| Crystal | Space group | Case | Theory | Remark | Result |
|---|---|---|---|---|---|
| Na$_{3}$PtO$_{4}$ | P2/c | - | r2SCAN | - | ΔE$_{hull}$ 8 meV atom⁻¹; E$_{coh}$ per atom 3.83 eV/atom; crystallographic density D$_{x}$ 5.86 g cm⁻³; SOC-corrected formation energy -1.312 eV/atom |
| half-Heusler LiMgAs | - | - | derived from VASP (r²SCAN) and from the RPA on formation and cohesion (on r²SCAN's orbitals) | - | shift in formation energy E$_{f}$ on going from DFT to RPA 0.007 eV/atom |
| ZrTeHBr | R3m | - | r²SCAN+D3(BJ) | - | directionally averaged hole effective mass (harmonic mean) 0.716 mₑ |
| Nb$_{2}$NiS$_{5}$ | Cmcm | - | r²SCAN+rVV10 | - | σ$_{abs}$/V for a small spherical nanoparticle in water at λ = 400–700 nm 14 μm²/μm³; σ$_{abs}$/V for a small spherical nanoparticle in water at λ = 700–1350 nm 3.5 μm²/μm³ |
| In$_{5}$GaSn | Pbcm | - | r²SCAN, from the optical spectrum | - | free-carrier plasma energy 5.69 eV |
| TaWRh$_{4}$Ni$_{2}$ | P1 | - | GAM | doubtful: it includes the strain energy of another functional's geometry | heat of formation -0.27 eV/atom |
| corundum (aluminum oxide) | - | vacancy–fluorine complex (VO–FO) | HSE06 | - | binding energy for p-type limit, E$_{F}$ = E$_{v}$ (energy released on pairing) -0.62 eV; binding energy for E$_{F}$ = E$_{v}$ + E$_{g}$/2 (energy released on pairing) 0.05 eV; binding energy for neutral pair from neutral constituents (energy released on pairing) 1.40 eV |
| Na$_{3}$NpF$_{7}$ | Cm | - | r²SCAN shifted to the HSE06 gap | - | refractive index n (λ → ∞) 1.42; high-frequency dielectric constant 2.03; n(589 nm) 1.43; birefringence in the long-wavelength limit 0.019; Δn at 589 nm 0.021; Abbe value 74 |
| Y5Zn2Te2 | Cmcm | - | r²SCAN+rVV10 | - | mean Bader basin volume V$_{Bader}$ of Y 19.8 Å³; mean Bader basin volume V$_{Bader}$ of Zn 27.8 Å³; mean Bader basin volume V$_{Bader}$ of Te 39.0 Å³ |
| Hf$_{3}$TiC$_{4}$ | Pmmm | - | PBEsol | - | bulk elastic modulus 250 GPa |
| Al$_{2}$GeSe | I-42d | - | a thermal average over PBEsol's bands (fitted to HSE06's) | - | n-type conductivity effective mass from HSE06 bands 0.427 mₑ |
| HfNbCrN3 | C2 | - | HSE12s | - | density of electronic states g(E) within roughly 0.4 eV on either side of the Fermi level 0.274 states/eV per atom; spin polarisation of the electronic states near the Fermi level 8.38 %; maximum spin magnetic moment on a single atom 2.957 μB |
| Au$_{4}$Ag$_{3}$CdIn | P-1 | P-1 ordered phase, 67% dissimilar pairs | PET-OMat-S (machine-learned potential) | - | heat of formation -0.13 eV/atom |
| CaSeO4 | Cmce | electrons | r²SCAN + SOC | - | thermopower S with 1e+18 carriers/cm³ at 900 K -568 uV/K; thermopower S with 1e+19 carriers/cm³ at 900 K -371 uV/K; thermopower S with 1e+20 carriers/cm³ at 900 K -184 uV/K; thermopower S with 1e+21 carriers/cm³ at 900 K -52 uV/K |
| Cs$_{2}$AgVS$_{4}$ | Fddd | - | r²SCAN+rVV10 | - | average partial charge on cesium by Bader partitioning 0.83 e; average partial charge on silver by Bader partitioning 0.36 e; average partial charge on vanadium by Bader partitioning 1.59 e; average partial charge on sulfur by Bader partitioning -0.90 e |
| Pnma Sr2Ge(001) on P2/c GdTaO4(001) | - | - | r²SCAN+rVV10 | - | work per unit area to separate the interface into two free surfaces 0.90 J m⁻²; shortest film–substrate distance 2.39 angstrom; dipole-induced potential shift at the interface -0.70 eV |
| Mg8Rh | I4/mmm | - | r2SCAN | - | unscreened Drude plasma energy 5.23 eV; ħω of the lowest plasmon 11.53 eV; quasi-static Q$_{LSPR}$ (−ε$_{1}$/ε$_{2}$) at 633 nm 0.74; solar absorptance α$_{s}$ (opaque) 26 %; luminous transmittance T$_{lum}$ for a 10 nm thin film 17 %; hyperbolic bandwidth 0.00 eV |
| amorphous Se$_{0.68}$Sb$_{0.21}$Ga$_{0.11}$ | - | - | a learned potential | - | dens. 4.970 g cm⁻³; number density n 34.426 atoms/nm³ |
| GdPt2Sn | P63/mmc | (10-12) surface | r2SCAN | - | work function φ 3.84 eV |
| Na(110) with a NiGe(001) overlayer | - | - | r²SCAN+rVV10 | - | work per unit area to separate the interface into two free surfaces 1.37 J m⁻²; shortest film–substrate distance 2.71 angstrom; ΔΦ (NiGe relative to Na) 1.62 eV |
| LaBiCu$_{2}$O$_{2}$S$_{2}$ | P4mm | lead at the bismuth position (PbBi) | r²SCAN with HSE06 band edges | - | acceptor ionization energy (0/−) 0.02 eV; (0/−) defect level below the bottom of the conduction band 1.40 eV |
| Ba$_{2}$AuIn$_{2}$ | Amm2 | - | r2SCAN | - | DOS(E$_{F}$) (with SOC) 0.58 per eV per atom |
| BaSrAg$_{2}$As$_{2}$ | P-3m1 | at T = 300 K | r²SCAN+rVV10 | - | lattice thermal conductivity κ$_{L}$ 2.8 W/(m·K); κ$_{L}$ (isotopically pure) 2.8 W/(m·K); lattice thermal conductivity including grain-boundary scattering (100 nm grains) 2.1 W/(m·K); phononic thermal diffusivity 1.8 mm²/s; heat capacity at constant volume (C$_{v}$) 1.56 MJ/(m³ K); heat-capacity-weighted phonon–phonon linewidth in per cent of frequency 1.9 |
| 2H-MoSe2 | P63/mmc | holes | HSE06 + SOC | - | maximum S²σ/τ at 600 K 21 ×10¹⁰ W/(m K² s); maximum S²σ/τ at 900 K 40 ×10¹⁰ W/(m K² s) |
| potassium dodecahydrododecaborate | Fm-3 | electrons | HSE06 + SOC | - | maximum S²σ/τ at 300 K 3.1 ×10¹⁰ W/(m K² s); maximum S²σ/τ at 600 K 8.5 ×10¹⁰ W/(m K² s); maximum S²σ/τ at 900 K 15 ×10¹⁰ W/(m K² s) |
| CaNiCuAs2 | I-4m2 | - | r2SCAN | - | imaginary part of the interband dielectric function at 0.5 eV 19; imaginary part of the interband dielectric function at 0.75 eV 18; imaginary part of the interband dielectric function at 1 eV 19; imaginary part of the interband dielectric function at 1.25 eV 35; imaginary part of the interband dielectric function at 1.5 eV 18; imaginary part of the interband dielectric function at 2 eV 12 |
| Y$_{3}$RuI$_{3}$ | P2$_{1}$/m | - | r²SCAN+rVV10 | - | single-crystal elastic constant C11 54.7 GPa; single-crystal elastic constant C12 20.6 GPa; single-crystal elastic constant C13 14.5 GPa; single-crystal elastic constant C22 66.6 GPa; single-crystal elastic constant C23 18.6 GPa; single-crystal elastic constant C33 54.4 GPa |
| Ba$_{3}$SrFe$_{2}$Se$_{9}$ | P3m1 | - | PBEsol+DMFT | not the ground state | maximum dynamically screened moment of a d shell in the paramagnetic state 2.856 μB; highest instantaneous on-site magnetic moment of the d electrons 3.027 μB |
| Cs2ThPbS4 | P2/m | - | r²SCAN+SOC | - | electron effective mass 0.69 mₑ |
| CaRuB | P4/nmm | - | anisotropic Eliashberg theory in r²SCAN | - | anisotropic Eliashberg Tc with the r2SCAN functional (incl. SOC correction, if any) 0.5 K |
| Ba$_{5}$Co$_{5}$O$_{14}$ | P-3m1 | hafnium at the barium position (HfBa) (6-fold site), 1/5 substitution | r2SCAN | - | total spin moment per cell 9 μB; maximum spin magnetic moment on a single atom 2.744 μB |
| Ge$_{2}$SeS | P2$_{1}$/m | nitrogen at the sulfur position (NS), under the most favorable growth conditions for the defect | r²SCAN+rVV10 with HSE06 band edges | further charges may be stable | formation energy in the +1 charge state with the Fermi level at the valence band maximum 2.33 eV; formation energy in the 0 charge state with the Fermi level at the valence band maximum 2.32 eV; formation energy in the -1 charge state with the Fermi level at the valence band maximum 2.57 eV |